First-principles data

Compound & Symmetry & Theory & Result \\
\hline
Au2CuSi & P4/mmm, #123 & DFT-PBEsol & volume of the unit cell 60.36 Å³; number of formula units Z 1 \\
hcp Y & - & DFT (r2SCAN) & unit-cell volume 66.88 Å³; number of atoms in the cell 2 \\
Cs2VOF5 & Imm2, #44 & r2SCAN+rVV10 & volume of the conventional unit cell (18 atoms) 430.6 Å³; volume per atom 23.92 Å³ \\
NbSn2 & Fddd & DFT-PBEsol & volume of the conventional unit cell (Z = 16) 1052 Å³; volume per atom 21.92 Å³ \\
Sc4Ni4GaSi3 & P2/m & PET-OMat-S (machine-learned potential) & unit cell volume (12 atoms) 174.0 Å³; volume per atom 14.50 Å³ \\
Y2Si(AsF6)4F6 & C2/m, #12 & DFT (r2SCAN) & cell volume (Z = 2) 976.8 Å³ \\
Cu3AlGa2O6 & C2/m, #12 & HISS & unit-cell volume 251.8 Å³; number of atoms in the cell 24 \\
O3-NaTiO2 & R-3m & DFT (r2SCAN) & unit cell volume (hexagonal axes, Z = 3) 127.4 Å³; volume per atom 10.62 Å³ \\
BaLa2In2S7 & Pbam & PBE+D3 & cell volume V (Z = 2) 576.5 Å³ \\
LuSeF & P4/nmm, #129 & mBEEF & unit-cell volume 99.95 Å³; number of formula units Z 2; volume per atom 16.66 Å³ \\
Sc2Zr2O7 & Fd-3m, #227 & DFT-PBEsol & unit-cell volume 1045 Å³; number of atoms in the cell 88; volume per atom 11.87 Å³ \\
Y2PdZn & P4/mmm, #123 & r2SCAN+rVV10 & conventional cell volume (Z = 1) 86.91 Å³ \\
Bi4CdTe7 & P-3m1 & optB86b-vdW & unit cell volume 402.1 Å³; number of atoms in the cell 12 \\
SnSi7 & Pmm2 & DFT (r2SCAN) & unit cell volume 173.7 Å³; number of atoms in the cell 8 \\
ordered Si0.5Ge0.5O2 & Cmmm, #65 & PBE+U & unit cell volume 106.4 Å³; number of atoms in the cell 12 \\
cubic SrNbO3 & - & hybrid DFT (HSE06) & volume of the conventional unit cell 65.02 Å³; number of formula units Z 1; volume per atom 13.00 Å³ \\